crystal, symmetry, functional, result
HfTi5C4, P3m1, HSE06, unit cell volume 126.3 Å³; number of formula units Z 1
LaYScAlO6, R3, PBEsol, "cell volume V (hexagonal axes, 30 atoms) 368.0 Å³"
L12 NbZn3, Pm-3m, PBEsol, unit cell volume (4 atoms) 58.28 Å³
Y8NTe4S3, R-3m, r2SCAN, volume of the unit cell (hexagonal axes) 1159 Å³; number of formula units Z 3; volume per atom 24.14 Å³
FeMo2Se4, P-1, r2SCAN, unit cell volume (14 atoms) 292.0 Å³
Pb4SSe2Te, P4/mmm, PET-MAD-S 1.6 (machine-learned potential), cell volume 242.8 Å³; number of formula units Z 1
CoNi3, C2/m, EAM (force field), volume of the unit cell (Z = 2) 87.71 Å³
Pd4SiAs, Pnma, r2SCAN, unit cell volume (24 atoms) 357.4 Å³; volume per atom 14.89 Å³